DFT results

formula & space group & theory & result \\
\hline
Sr₂Au₁₅Sb₂ & R3̄m, rhombohedral & r2SCAN meta-GGA & distance to the convex hull 39 meV atom⁻¹; atomisation energy per atom 3.44 eV per atom; N(EF) 0.30 per eV per atom; γ_bare 13.7 mJ/(mol K²); density 14.24 g cm⁻³; ΔHf (incl. SOC) -0.282 eV per atom \\
Y₂In₃Ga₂ & Cmmm, orthorhombic & r2SCAN meta-GGA & distance to the convex hull 92 meV atom⁻¹; atomisation energy per atom 3.56 eV per atom; N(EF) 0.50 per eV per atom; γ_bare 8.19 mJ/(mol K²); density 6.59 g cm⁻³ \\